DFT results

Task: estimate the HSE06 + spin-orbit coupling result for hole-type charge carriers in elpasolite Cs2NaScF6 (remark: The holes are so heavy that they may hop rather than move in bands, which the calculation assumes).
Answer: peak relaxation-time-normalized power factor at room temperature 17 ×10¹⁰ W/(m K² s), peak relaxation-time-normalized power factor at 600 K 21 ×10¹⁰ W/(m K² s) and peak relaxation-time-normalized power factor at 900 K 21 ×10¹⁰ W/(m K² s)

Q: What does HSE06 + spin-orbit coupling give for hole-type charge carriers in orthorhombic InP4N7 in Pmn21, No. 31?
A: The peak relaxation-time-normalized power factor at room temperature is 13 ×10¹⁰ W/(m K² s), the peak relaxation-time-normalized power factor at 600 K is 27 ×10¹⁰ W/(m K² s) and the peak relaxation-time-normalized power factor at 900 K is 34 ×10¹⁰ W/(m K² s).

Task: estimate the r2SCAN + spin-orbit coupling result for hole-type charge carriers in cubic strontium sulfoaluminate in I-43m, No. 217.
Answer: peak relaxation-time-normalized power factor at room temperature 5.3 ×10¹⁰ W/(m K² s), peak relaxation-time-normalized power factor at 600 K 11 ×10¹⁰ W/(m K² s) and peak relaxation-time-normalized power factor at 900 K 14 ×10¹⁰ W/(m K² s)

Q: What does r2SCAN + spin-orbit coupling give for hole-type charge carriers in tetragonal BaSrCu2S2F2 in P4mm, No. 99?
A: The peak relaxation-time-normalized power factor at room temperature is 15 ×10¹⁰ W/(m K² s), the peak relaxation-time-normalized power factor at 600 K is 26 ×10¹⁰ W/(m K² s) and the peak relaxation-time-normalized power factor at 900 K is 34 ×10¹⁰ W/(m K² s).

Q: What does r2SCAN + spin-orbit coupling give for hole-type charge carriers in monoclinic Bi2MgO4 in C2/m, No. 12?
A: The peak relaxation-time-normalized power factor at room temperature is 11 ×10¹⁰ W/(m K² s), the peak relaxation-time-normalized power factor at 600 K is 30 ×10¹⁰ W/(m K² s) and the peak relaxation-time-normalized power factor at 900 K is 44 ×10¹⁰ W/(m K² s).

Q: What does HSE06 + spin-orbit coupling give for hole-type charge carriers in hexagonal aluminum iodate in P63, No. 173 (remark: The holes are so heavy that they may hop rather than move in bands, which the calculation assumes)?
A: The peak relaxation-time-normalized power factor at room temperature is 6.7 ×10¹⁰ W/(m K² s), the peak relaxation-time-normalized power factor at 600 K is 6.5 ×10¹⁰ W/(m K² s) and the peak relaxation-time-normalized power factor at 900 K is 7.9 ×10¹⁰ W/(m K² s).

Q: What does r2SCAN + spin-orbit coupling give for n-type carriers in monoclinic CaGe(PO4)2 in C2/c, No. 15?
A: The maximum power factor per unit relaxation time (PF/τ) for Seebeck magnitudes ≥ 100 μV/K at room temperature is 3.5 ×10¹⁰ W/(m K² s) and the maximum power factor per unit relaxation time (PF/τ) for Seebeck magnitudes ≥ 100 μV/K at 600 K is 17 ×10¹⁰ W/(m K² s).

Q: What does r2SCAN + spin-orbit coupling give for electrons in As2Te2Se in R-3m (remark: The undoped crystal's own electrons and holes change the coefficient by 10 μV/K or more up to 10¹⁸ per cm³ at 600 K and up to 10¹⁹ at 900 K, and the second set's often at heavier doping and lower temperature too. Those values hang on the gap, and on giving electrons and holes the same relaxation time. r2SCAN usually makes a gap too narrow. HSE06 gives these bands a gap of 0.61 eV)?
A: The peak relaxation-time-normalized power factor at room temperature is 20 ×10¹⁰ W/(m K² s), the peak relaxation-time-normalized power factor at 600 K is 72 ×10¹⁰ W/(m K² s) and the peak relaxation-time-normalized power factor at 900 K is 130 ×10¹⁰ W/(m K² s).

Task: estimate the HSE06 + spin-orbit coupling result for n-type carriers in tetragonal CdZnGe2As4 in I-4, No. 82.
Answer: maximum power factor per unit relaxation time (PF/τ) for Seebeck magnitudes ≥ 100 μV/K at room temperature 0.84 ×10¹⁰ W/(m K² s) and maximum power factor per unit relaxation time (PF/τ) for Seebeck magnitudes ≥ 100 μV/K at 600 K 2.4 ×10¹⁰ W/(m K² s)

Q: What does HSE06 + spin-orbit coupling give for n-type carriers in orthorhombic ordered Cd0.5Zn0.5S in Pna21, No. 33?
A: The peak relaxation-time-normalized power factor at room temperature is 1.8 ×10¹⁰ W/(m K² s), the peak relaxation-time-normalized power factor at 600 K is 4.8 ×10¹⁰ W/(m K² s) and the peak relaxation-time-normalized power factor at 900 K is 8.7 ×10¹⁰ W/(m K² s).

Task: estimate the r2SCAN + spin-orbit coupling result for n-type carriers in trigonal SrMg5Sb4 in P-3m1, No. 164 (remark: The undoped crystal's own electrons and holes change the coefficient by 10 μV/K or more up to 10¹⁹ per cm³ at 900 K, and the second set's often at heavier doping and lower temperature too. Those values hang on the gap, and on giving electrons and holes the same relaxation time. r2SCAN usually makes a gap too narrow. HSE06 gives these bands a gap of 0.71 eV).
Answer: peak relaxation-time-normalized power factor at room temperature 15 ×10¹⁰ W/(m K² s), peak relaxation-time-normalized power factor at 600 K 32 ×10¹⁰ W/(m K² s) and peak relaxation-time-normalized power factor at 900 K 47 ×10¹⁰ W/(m K² s)

Q: What does HSE06 give for holes in TlDySe2 in R-3m?
A: The peak relaxation-time-normalized power factor at room temperature is 2.4 ×10¹⁰ W/(m K² s), the peak relaxation-time-normalized power factor at 600 K is 6.5 ×10¹⁰ W/(m K² s) and the peak relaxation-time-normalized power factor at 900 K is 12 ×10¹⁰ W/(m K² s).

Q: What does r2SCAN + spin-orbit coupling give for hole-type charge carriers in orthorhombic ZrSnTe4 in Cmc21, No. 36 (remark: The undoped crystal's own electrons and holes change the coefficient by 10 μV/K or more up to 10¹⁹ per cm³ at 600 K and up to 10²⁰ at 900 K, and the second set's often at heavier doping and lower temperature too. Those values hang on the gap, and on giving electrons and holes the same relaxation time. r2SCAN usually makes a gap too narrow. HSE06 gives these bands a gap of 0.50 eV)?
A: The peak relaxation-time-normalized power factor at room temperature is 2.7 ×10¹⁰ W/(m K² s), the peak relaxation-time-normalized power factor at 600 K is 7.1 ×10¹⁰ W/(m K² s) and the peak relaxation-time-normalized power factor at 900 K is 13 ×10¹⁰ W/(m K² s).

Task: estimate the HSE06 + spin-orbit coupling result for electrons in Rb2TeSe4 in C2/m.
Answer: maximum power factor per unit relaxation time (PF/τ) for Seebeck magnitudes ≥ 100 μV/K at room temperature 11 ×10¹⁰ W/(m K² s)

Q: What does r2SCAN + spin-orbit coupling give for n-type carriers in monoclinic BaAgAuGeSe4 in C2, No. 5 (remark: The undoped crystal's own electrons and holes change the coefficient by 10 μV/K or more up to 10¹⁸ per cm³ at 600 K and up to 10¹⁹ at 900 K, and the second set's often at heavier doping and lower temperature too. Those values hang on the gap, and on giving electrons and holes the same relaxation time. r2SCAN usually makes a gap too narrow. HSE06 gives these bands a gap of 0.81 eV)?
A: The peak relaxation-time-normalized power factor at room temperature is 8.3 ×10¹⁰ W/(m K² s), the peak relaxation-time-normalized power factor at 600 K is 19 ×10¹⁰ W/(m K² s) and the peak relaxation-time-normalized power factor at 900 K is 28 ×10¹⁰ W/(m K² s).

Q: What does HSE06 + spin-orbit coupling give for hole-type charge carriers in monoclinic lanthanum oxyorthosilicate (remark: The holes are so heavy that they may hop rather than move in bands, which the calculation assumes)?
A: The peak relaxation-time-normalized power factor at room temperature is 14 ×10¹⁰ W/(m K² s), the peak relaxation-time-normalized power factor at 600 K is 16 ×10¹⁰ W/(m K² s) and the peak relaxation-time-normalized power factor at 900 K is 15 ×10¹⁰ W/(m K² s).

Task: estimate the HSE06 + spin-orbit coupling result for hole-type charge carriers in monoclinic ordered Ba0.5Sr0.5As3 in Cm, No. 8.
Answer: peak relaxation-time-normalized power factor at room temperature 8.6 ×10¹⁰ W/(m K² s), peak relaxation-time-normalized power factor at 600 K 17 ×10¹⁰ W/(m K² s) and peak relaxation-time-normalized power factor at 900 K 23 ×10¹⁰ W/(m K² s)

Q: What does HSE06 + spin-orbit coupling give for n-type carriers in rhombohedral Ca2Pt3O8 in R-3m, No. 166?
A: The peak relaxation-time-normalized power factor at room temperature is 24 ×10¹⁰ W/(m K² s), the peak relaxation-time-normalized power factor at 600 K is 34 ×10¹⁰ W/(m K² s) and the peak relaxation-time-normalized power factor at 900 K is 35 ×10¹⁰ W/(m K² s).

Q: What does r2SCAN + spin-orbit coupling give for holes in CaPdP2O7 in Imma (remark: The undoped crystal's own electrons and holes change the coefficient by 10 μV/K or more up to 10¹⁸ per cm³ at 600 K and up to 10¹⁹ at 900 K, and the second set's often at heavier doping and lower temperature too. Those values hang on the gap, and on giving electrons and holes the same relaxation time. r2SCAN usually makes a gap too narrow. HSE06 gives these bands a gap of 2.38 eV)?
A: The peak relaxation-time-normalized power factor at room temperature is 26 ×10¹⁰ W/(m K² s), the peak relaxation-time-normalized power factor at 600 K is 36 ×10¹⁰ W/(m K² s) and the peak relaxation-time-normalized power factor at 900 K is 43 ×10¹⁰ W/(m K² s).

Q: What does r2SCAN + spin-orbit coupling give for holes in Ba2SnOF6 in Cc (remark: The holes are so heavy that they may hop rather than move in bands, which the calculation assumes)?
A: The peak relaxation-time-normalized power factor at room temperature is 6.4 ×10¹⁰ W/(m K² s), the peak relaxation-time-normalized power factor at 600 K is 6.2 ×10¹⁰ W/(m K² s) and the peak relaxation-time-normalized power factor at 900 K is 5.5 ×10¹⁰ W/(m K² s).

Task: estimate the HSE06 + spin-orbit coupling result for n-type carriers in pre-perovskite lead titanate.
Answer: peak relaxation-time-normalized power factor at room temperature 4.9 ×10¹⁰ W/(m K² s), peak relaxation-time-normalized power factor at 600 K 10 ×10¹⁰ W/(m K² s) and peak relaxation-time-normalized power factor at 900 K 15 ×10¹⁰ W/(m K² s)

Task: estimate the r2SCAN + spin-orbit coupling result for hole-type charge carriers in orthorhombic ZrGeSe3S in Cmc21, No. 36 (remark: The undoped crystal's own electrons and holes change the coefficient by 10 μV/K or more up to 10¹⁸ per cm³ at 900 K, and the second set's often at heavier doping and lower temperature too. Those values hang on the gap, and on giving electrons and holes the same relaxation time. r2SCAN usually makes a gap too narrow. HSE06 gives these bands a gap of 1.24 eV).
Answer: peak relaxation-time-normalized power factor at room temperature 3.5 ×10¹⁰ W/(m K² s), peak relaxation-time-normalized power factor at 600 K 9.0 ×10¹⁰ W/(m K² s) and peak relaxation-time-normalized power factor at 900 K 15 ×10¹⁰ W/(m K² s)

Q: What does HSE06 + spin-orbit coupling give for n-type carriers in tetragonal CuIn2PS2 in I-4m2, No. 119?
A: The peak relaxation-time-normalized power factor at room temperature is 1.4 ×10¹⁰ W/(m K² s), the peak relaxation-time-normalized power factor at 600 K is 3.8 ×10¹⁰ W/(m K² s) and the peak relaxation-time-normalized power factor at 900 K is 6.8 ×10¹⁰ W/(m K² s).

Q: What does HSE06 + spin-orbit coupling give for holes in Ge7Si9 in P1?
A: The peak relaxation-time-normalized power factor at room temperature is 10 ×10¹⁰ W/(m K² s), the peak relaxation-time-normalized power factor at 600 K is 34 ×10¹⁰ W/(m K² s) and the peak relaxation-time-normalized power factor at 900 K is 59 ×10¹⁰ W/(m K² s).

Q: What does HSE06 + spin-orbit coupling give for holes in ZrOsSi in Pnma?
A: The peak relaxation-time-normalized power factor at room temperature is 11 ×10¹⁰ W/(m K² s), the peak relaxation-time-normalized power factor at 600 K is 28 ×10¹⁰ W/(m K² s) and the peak relaxation-time-normalized power factor at 900 K is 39 ×10¹⁰ W/(m K² s).

Q: What does HSE06 + spin-orbit coupling give for electrons in Cu2GeO3 in Cc?
A: The peak relaxation-time-normalized power factor at room temperature is 3.2 ×10¹⁰ W/(m K² s), the peak relaxation-time-normalized power factor at 600 K is 8.8 ×10¹⁰ W/(m K² s) and the peak relaxation-time-normalized power factor at 900 K is 16 ×10¹⁰ W/(m K² s).

Task: estimate the r2SCAN + spin-orbit coupling result for n-type carriers in monoclinic Ge3F8 in P21/c, No. 14.
Answer: peak relaxation-time-normalized power factor at room temperature 17 ×10¹⁰ W/(m K² s), peak relaxation-time-normalized power factor at 600 K 34 ×10¹⁰ W/(m K² s) and peak relaxation-time-normalized power factor at 900 K 42 ×10¹⁰ W/(m K² s)

Q: What does HSE06 + spin-orbit coupling give for hole-type charge carriers in triclinic GaSe2 in P1, No. 1?
A: The peak relaxation-time-normalized power factor at room temperature is 9.1 ×10¹⁰ W/(m K² s), the peak relaxation-time-normalized power factor at 600 K is 22 ×10¹⁰ W/(m K² s) and the peak relaxation-time-normalized power factor at 900 K is 34 ×10¹⁰ W/(m K² s).

Task: estimate the HSE06 + spin-orbit coupling result for electrons in wurtzite CuI in P63mc.
Answer: peak relaxation-time-normalized power factor at room temperature 1.8 ×10¹⁰ W/(m K² s), peak relaxation-time-normalized power factor at 600 K 4.9 ×10¹⁰ W/(m K² s) and peak relaxation-time-normalized power factor at 900 K 8.8 ×10¹⁰ W/(m K² s)

Q: What does HSE06 + spin-orbit coupling give for hole-type charge carriers in monoclinic As2Se2S in C2/m, No. 12?
A: The maximum power factor per unit relaxation time (PF/τ) for Seebeck magnitudes ≥ 100 μV/K at room temperature is 11 ×10¹⁰ W/(m K² s).

Task: estimate the r2SCAN + spin-orbit coupling result for hole-type charge carriers in rhombohedral rubidium hexafluorobromate in R-3m, No. 166 (remark: The holes are so heavy that they may hop rather than move in bands, which the calculation assumes).
Answer: peak relaxation-time-normalized power factor at room temperature 14 ×10¹⁰ W/(m K² s), peak relaxation-time-normalized power factor at 600 K 15 ×10¹⁰ W/(m K² s) and peak relaxation-time-normalized power factor at 900 K 13 ×10¹⁰ W/(m K² s)

Q: What does r2SCAN + spin-orbit coupling give for hole-type charge carriers in orthorhombic rubidium tetrafluoroberyllate in Pnma, No. 62 (remark: The holes are so heavy that they may hop rather than move in bands, which the calculation assumes)?
A: The peak relaxation-time-normalized power factor at room temperature is 5.3 ×10¹⁰ W/(m K² s), the peak relaxation-time-normalized power factor at 600 K is 4.4 ×10¹⁰ W/(m K² s) and the peak relaxation-time-normalized power factor at 900 K is 3.8 ×10¹⁰ W/(m K² s).